Computed values

At the PBEsol level, CrB-type vanadium monoboride shows a unit cell volume of 70.80 Å³ and a number of formula units Z of 4.
At the r²SCAN+rVV10 level, CaSnS2 (R-3m) shows a unit cell volume (hexagonal axes) of 287.3 Å³ and a number of atoms in the cell of 12.
At the r²SCAN+rVV10 level, CrV5 (No. 65) shows a unit cell volume (12 atoms) of 153.6 Å³.
According to r²SCAN+rVV10, ScPdTe3 (No. 99) has a unit cell volume (Z = 1) of 124.2 Å³ and a volume per atom of 24.84 Å³.
According to r2SCAN, MgSc6S8 (P-1) has a unit cell volume of 280.9 Å³ and a number of atoms in the cell of 15.
At the r²SCAN+rVV10 level, SnGeF6 (No. 148) shows a unit cell volume (hexagonal axes) of 334.6 Å³, a number of atoms in the cell of 24 and a volume per atom of 13.94 Å³.
At the r2SCAN level, GaInBi2C2O2 (No. 156) shows a unit cell volume of 127.8 Å³, a number of atoms in the cell of 8 and a volume per atom of 15.98 Å³.
At the SevenNet-l3i5 (machine-learned potential) level, Zn2MgSr (No. 160) shows a unit cell volume (hexagonal axes, 12 atoms) of 308.0 Å³.
According to SevenNet-0 (machine-learned potential), AlSc3Cu4Sr4N4 (No. 107) has a unit cell volume (32 atoms) of 630.6 Å³ and a volume per atom of 19.71 Å³.
At the r2SCAN level, BiPd2Zr (No. 123) shows a unit cell volume of 79.24 Å³, a number of formula units Z of 1 and a volume per atom of 19.81 Å³.
According to PBEsol, post-perovskite dimanganese trioxide has a unit cell volume of 182.8 Å³ and a number of formula units Z of 4.
At the MACE-MPA-0 (machine-learned potential) level, PdPtSi2 (No. 26) shows a unit cell volume (Z = 2) of 119.9 Å³.